TaPt2Cu (I4/mmm) by r²SCAN → nearest neighbours (Pt–Cu) 2.75 Å, nearest neighbours (Ta–Pt) 2.75 Å
Nb2Ni2Sn (P42/mnm, tetragonal) by r²SCAN → nearest neighbours (Ni–Ni) 2.44 Å, nearest neighbours (Nb–Ni) 2.58 Å, nearest neighbours (Ni–Sn) 2.72 Å
MgCo5(P2O7)4 (P1, triclinic) by r2SCAN+U → nearest neighbours (P–O) 1.46 Å, nearest neighbours (Co–O) 1.81 Å, nearest neighbours (Mg–O) 1.96 Å
Hf2Al4C5 (R-3m, rhombohedral) by r²SCAN → nearest neighbours (Al–C) 1.93 Å, nearest neighbours (Hf–C) 2.34 Å